Computed values

Within r²SCAN with HSE06's shift, (ZnO)<sub>0.795</sub>(Ga<sub>2</sub>O<sub>3</sub>)<sub>0.205</sub> glass (remark: a learned potential made the glass) is found to have a refractive index at 633 nm of 1.970.

Ta2GaAl in Cmcm was studied in r2SCAN, where its partial DOS of Ta 5d states at E<sub>F</sub> per eV and Ta atom equals 0.68, its partial DOS of Ga 4s states at E<sub>F</sub> per eV and Ga atom equals 0.015, its partial DOS of Ga 4p states at E<sub>F</sub> per eV and Ga atom equals 0.18 and its partial DOS of Al 3p states at E<sub>F</sub> per eV and Al atom equals 0.067.

Within r²SCAN+rVV10 with HSE06 band edges, the Te vacancy in ordered Cd<sub>0.5</sub>Zn<sub>0.5</sub>Te in No. 122 is found to have a ZPL energy for hole capture by the +1 charge state of 1.08 eV and a classical nonradiative hole-trapping barrier (defect charge +1 before capture) of 0.01 eV.

Within r2SCAN, La<sub>8</sub>Ag<sub>2</sub>In in No. 12 is found to have an avg. Bader charge (La) of 0.58 e, an avg. Bader charge (Ag) of -1.46 e and an avg. Bader charge (In) of -1.73 e.

Within r²SCAN+rVV10, FeVSe<sub>2</sub> in No. 115 is found to have an ε<sub>2</sub>^inter(3 eV) of 11 and an ε<sub>2</sub>^inter(5 eV) of 5.8.

YbNi2P2 in I4/mmm was studied in r2SCAN (remark: metallic, and in good metals electrons carry most of the heat), where its ratio of bulk modulus to shear modulus equals 1.71, its longitudinal sound velocity v<sub>L</sub> equals 5.46 km s⁻¹, its transverse sound velocity equals 3.13 km s⁻¹, its Debye sound velocity v<sub>D</sub> equals 3.48 km s⁻¹, its Debye temp. equals 433 K and its κ<sub>min</sub> equals 1.1 W/m·K.

Within r2SCAN, Zn<sub>2</sub>AuGaTe<sub>4</sub> in No. 121 is found to have a formation energy per atom of -0.41 eV/atom.

Within r2SCAN, LaPt2ZnGa in I-4m2 is found to have a spectral width of the indefinite-permittivity range of 0.00 eV and an avg. Im ε<sub>inter</sub> for λ from 800 to 2500 nm of 37.

Within r²SCAN+rVV10, Cu<sub>3</sub>TaTe<sub>4</sub>(110) grown on AlSb(110) is found to have a minimum atom–atom distance between film and substrate of 2.53 Å.

YPdCu in Cmcm was studied in r2SCAN, where its volume-normalized absorption cross section of a small nanosphere in water (400–700 nm) equals 21 μm²/μm³ and its volume-normalized absorption cross section of a small nanosphere in water (700–1350 nm) equals 5.8 μm²/μm³.

Within r²SCAN+rVV10, PbICl in No. 62 is found to have an electron density-of-states effective mass of 1.4 m0, an effective density of states in the conduction band at 300 K of 4.1e+19 cm⁻³, a ΔE to next CB of 0.00 eV, a valence-band hole effective mass of 1.7 m0, a m*<sub>DOS</sub>,h of 4.0 m0 and a valence-band effective DOS at 300 K of 2e+20 cm⁻³.

SrAt2·2H2O in C2/c was studied in r2SCAN, where its theoretical min. direct gap equals 2.85 eV, its bandgap calculated with spin–orbit coupling (SOC) equals 2.09 eV and its theoretical minimum vertical band gap in the presence of SOC equals 2.20 eV.

TiZn<sub>3</sub>Ga<sub>3</sub> in No. 166 was studied in HSE06, where its mean density of states in a window of roughly ±0.2 eV centred on E<sub>F</sub> equals 0.233 states/eV per atom.

Within PBEsol, SrO in P63/mmc (on the lattice of BaO) (remark: doubtful: two programs disagree under PBEsol) is found to have a lowest Γ-point phonon frequency excluding acoustic modes (imaginary reported as negative) of -50.55 cm^-1.

Within PBEsol, Hf<sub>2</sub>Ta<sub>2</sub>CN in No. 65 is found to have a theoretical electronic band gap of 0.00 eV.

A C-on-Sb substitution in Sr<sub>3</sub>SbBO<sub>3</sub> in No. 194 (at the chemical potential limit most favorable to the defect) was studied in r²SCAN with HSE06 band edges, where its defect formation energy at mid-gap equals 4.19 eV.